Computed values

formula; symmetry; method; direct-transition absorption onset at α = 1 × 10⁴ cm⁻¹ [eV]; calculated onset–gap separation (E_onset − E_gap) [eV]; direct-transition absorption onset at α = 10 × 10⁴ cm⁻¹ [eV]; coefficient of direct absorption for 589 nm light [per μm]; η_max of an ideal 0.5 μm thick solar cell (direct transitions only) [%]
Cs₂PdBrCl₃; Amm2, #38; r2SCAN+rVV10 shifted to the HSE06 gap; 4.13; 1.04; 4.57; 0.00; 0.3